{"compound": "CaPt3P", "space_group": "#107", "method": "r²SCAN", "calculated energy band gap [eV]": 0.0, "experiment": "CaPt3P (antiperovskite-based tetragonal, P4/nmm): band gap = 0 eV (a metal, no gap)"}
{"compound": "La2YScBi4", "space_group": "#10", "method": "HSE", "calculated energy band gap [eV]": 0.0}
{"compound": "BaLaCuTe2S", "space_group": "#63", "method": "HSE", "calculated energy band gap [eV]": 1.4}
{"compound": "Sr2La2Cu3FeO10", "space_group": "#55", "method": "HSE", "calculated energy band gap [eV]": 0.0}
{"compound": "Ba2Pb", "space_group": "#62", "method": "r²SCAN", "calculated energy band gap [eV]": 0.3}
{"compound": "HfScNbB6", "space_group": "P-6m2", "method": "HSE03", "calculated energy band gap [eV]": 0.0}
{"compound": "titanium tritelluride", "space_group": "#11", "method": "HISS", "calculated energy band gap [eV]": 0.0}
{"compound": "Fr6Zn2O5", "space_group": "Cm", "method": "r2SCAN+rVV10", "calculated energy band gap [eV]": 1.6}
{"compound": "Na2Sr3PuO6", "space_group": "#12", "method": "HSE", "calculated energy band gap [eV]": 3.4}
{"compound": "MgCd3STe3", "space_group": "#156", "method": "LDA", "calculated energy band gap [eV]": 0.6}
{"compound": "CaThSi2O7", "space_group": "#5", "method": "HSE", "calculated energy band gap [eV]": 6.3}
{"compound": "BiCuPtSe3", "space_group": "P212121", "method": "HSE", "calculated energy band gap [eV]": 1.0}
{"compound": "Hg6Ge2O7", "space_group": "C2/m", "method": "HSE", "calculated energy band gap [eV]": 2.5}
{"compound": "CsRb2K2ReO6", "space_group": "#12", "method": "HSE", "calculated energy band gap [eV]": 3.7}
{"compound": "HfMoSi2C4", "space_group": "#156", "system": "-2% biaxial strain in the (0001) plane", "method": "r²SCAN", "calculated energy band gap [eV]": 0.0}
{"compound": "Sr2HgO2I2", "space_group": "C2/m", "method": "HSE", "calculated energy band gap [eV]": 3.9}
{"compound": "SrCaI4", "space_group": "P2/m", "system": "+2% biaxial strain in the (100) plane", "method": "LDA", "calculated energy band gap [eV]": 3.4}
{"compound": "Sr2InO(OH)3", "space_group": "#160", "method": "r²SCAN", "calculated energy band gap [eV]": 1.9}
{"compound": "Cs2InGaSe4", "space_group": "#5", "method": "r2SCAN+SOC", "calculated energy band gap [eV]": 2.7}
{"compound": "Sb2Te2S", "space_group": "R-3m", "method": "HSE", "calculated energy band gap [eV]": 0.5}
{"compound": "ZnScN", "space_group": "#57", "method": "r²SCAN", "calculated energy band gap [eV]": 0.0}
{"compound": "V3W2", "space_group": "R-3m", "method": "r²SCAN", "calculated energy band gap [eV]": 0.0}
{"compound": "scheelite-type BaWO4", "space_group": "I41/a", "method": "G0W0 with spin-orbit coupling", "calculated energy band gap [eV]": 7.3}
{"compound": "CsRbSb2O4", "space_group": "#5", "method": "HSE", "calculated energy band gap [eV]": 3.4}